Calculated properties

Task: estimate the DFT (PBEsol) result for Li2AuSn2 (I41/amd, No. 141).
Answer: D(E) averaged from about 0.2 eV below to about 0.2 eV above E_F 0.271 states/eV per atom

Task: estimate the DFT (PBEsol) result for Ti2Zr2O (P4/mmm, No. 123) (-0.8% isotropic strain within the (110) plane).
Answer: D(E) averaged from about 0.2 eV below to about 0.2 eV above E_F 1.114 states/eV per atom, energy difference ΔE with respect to the unstrained lattice 1.641 meV per atom and mean in-plane normal stress in the tension-positive convention -1.867 GPa

Q: What does r2SCAN+rVV10 give for Zr3MnO (Pm-3m, No. 221)?
A: The D(E) averaged from about 0.2 eV below to about 0.2 eV above E_F is 0.709 states/eV per atom, the spin polarisation near the Fermi level is -31.23 % and the largest on-site spin moment is 4.085 μ_B.

Q: What does DFT (PBEsol) give for InYGa (P-62m)?
A: The D(E) averaged from about 0.2 eV below to about 0.2 eV above E_F is 0.658 states/eV per atom.

Q: What does OFR2 give for Zr4BN3 (Pm-3m)?
A: The D(E) averaged from about 0.2 eV below to about 0.2 eV above E_F is 0.315 states/eV per atom.

Task: estimate the DFT (PBEsol) result for TcPt3O6 (Cmmm) (+3% biaxial strain in the (010) plane).
Answer: D(E) averaged from about 0.2 eV below to about 0.2 eV above E_F 0.427 states/eV per atom, energy difference ΔE with respect to the unstrained lattice 22.24 meV per atom and mean in-plane normal stress in the tension-positive convention 10.74 GPa

Q: What does DFT (PBEsol) give for TiTaAl2 (Cmmm, No. 65)?
A: The D(E) averaged from about 0.2 eV below to about 0.2 eV above E_F is 0.618 states/eV per atom, the average electron speed at the Fermi level is 4.314 10⁵ m/s, the Voigt–Reuss–Hill shear modulus is 71.88 GPa, the Young's modulus (Voigt–Reuss–Hill average) is 184.9 GPa, the polarization-averaged intraband plasma energy is 5.223 eV and the directionally averaged resistivity–mean free path product is 9.637 10⁻¹⁶ Ω m².

Q: What does DFT (LDA) give for IrSnTe4 (P2/m, No. 10)?
A: The D(E) averaged from about 0.2 eV below to about 0.2 eV above E_F is 0.388 states/eV per atom.

Task: estimate the WC result for Sc6In2ON (P4/mmm, No. 123).
Answer: D(E) averaged from about 0.2 eV below to about 0.2 eV above E_F 0.576 states/eV per atom

Task: estimate the optB88-vdW result for AgCuIn2 (Amm2, No. 38).
Answer: D(E) averaged from about 0.2 eV below to about 0.2 eV above E_F 0.302 states/eV per atom

Task: estimate the DFT (LDA) result for Ti2MoSi (P42/mmc, No. 131).
Answer: D(E) averaged from about 0.2 eV below to about 0.2 eV above E_F 1.359 states/eV per atom

Task: estimate the DFT (PBEsol) result for Hf3Pd2Sn3 (P-62m).
Answer: D(E) averaged from about 0.2 eV below to about 0.2 eV above E_F 0.513 states/eV per atom

Task: estimate the DFT (PBEsol) result for Co2Sn2Si (P-3m1).
Answer: D(E) averaged from about 0.2 eV below to about 0.2 eV above E_F 0.618 states/eV per atom, polarization-averaged intraband plasma energy 4.981 eV, basal-plane Drude plasma energy ħω_p 5.396 eV, directionally averaged resistivity–mean free path product 10.87 10⁻¹⁶ Ω m² and (ρλ)_ab 9.697 10⁻¹⁶ Ω m²

Q: What does r2SCAN+rVV10 give for V3Fe (Pm-3n)?
A: The D(E) averaged from about 0.2 eV below to about 0.2 eV above E_F is 0.752 states/eV per atom.

Q: What does SOGGA give for Pt2AgAu (P2/m, No. 10) (-1% isotropic strain within the (001) plane)?
A: The D(E) averaged from about 0.2 eV below to about 0.2 eV above E_F is 0.464 states/eV per atom, the average electron speed at the Fermi level is 6.620 10⁵ m/s, the energy difference ΔE with respect to the unstrained lattice is 3.685 meV per atom and the mean in-plane normal stress in the tension-positive convention is -4.182 GPa.

Task: estimate the optB88-vdW result for VNbMoRu3 (P4mm, No. 99).
Answer: D(E) averaged from about 0.2 eV below to about 0.2 eV above E_F 1.004 states/eV per atom

Task: estimate the r2SCAN+rVV10 result for L12 Ni3In (-2.4% [001] uniaxial strain).
Answer: D(E) averaged from about 0.2 eV below to about 0.2 eV above E_F 0.694 states/eV per atom, average electron speed at the Fermi level 2.922 10⁵ m/s, spin polarisation near the Fermi level -63.70 % and largest on-site spin moment 0.373 μ_B

Task: estimate the hybrid DFT (HSE06) result for Rh (I4/mmm, No. 139).
Answer: D(E) averaged from about 0.2 eV below to about 0.2 eV above E_F 0.777 states/eV per atom and average electron speed at the Fermi level 9.447 10⁵ m/s

Task: estimate the hybrid DFT (HSE06) result for Nb2CSi (Pmm2, No. 25) (lattice parameters set to W2CSi values).
Answer: D(E) averaged from about 0.2 eV below to about 0.2 eV above E_F 0.503 states/eV per atom and average electron speed at the Fermi level 3.672 10⁵ m/s

Task: estimate the DFT (LDA) result for Tl3BiSe4 (I4/mmm, No. 139).
Answer: D(E) averaged from about 0.2 eV below to about 0.2 eV above E_F 0.455 states/eV per atom, Voigt–Reuss–Hill shear modulus 16.86 GPa, Young's modulus (Voigt–Reuss–Hill average) 45.82 GPa, elastic stiffness coefficient c11 100.7 GPa, elastic stiffness coefficient c12 40.06 GPa and elastic stiffness coefficient c13 33.41 GPa

Q: What does r2SCAN+D3(BJ) give for 1T-TiTe2 (-1% isotropic strain within the (11-20) plane)?
A: The D(E) averaged from about 0.2 eV below to about 0.2 eV above E_F is 0.419 states/eV per atom, the average electron speed at the Fermi level is 4.164 10⁵ m/s, the energy difference ΔE with respect to the unstrained lattice is 1.189 meV per atom and the mean in-plane normal stress in the tension-positive convention is -0.739 GPa.

Q: What does hybrid DFT (HSE06) give for the Cu3InSe4 (100) surface (I-42m, No. 121) (slab thickness = 8.4 Å)?
A: The D(E) averaged from about 0.2 eV below to about 0.2 eV above E_F is 0.411 states/eV per atom.

Task: estimate the rev-vdW-DF2 result for Cd2Al2O4Se (P-3m1, No. 164).
Answer: D(E) averaged from about 0.2 eV below to about 0.2 eV above E_F 0.100 states/eV per atom

Task: estimate the LAK result for L10 TaIr (+0.5% [100] uniaxial strain).
Answer: D(E) averaged from about 0.2 eV below to about 0.2 eV above E_F 0.720 states/eV per atom, average electron speed at the Fermi level 6.286 10⁵ m/s, energy difference ΔE with respect to the unstrained lattice 0.450 meV per atom and applied uniaxial stress (σ > 0 for tension) 1.735 GPa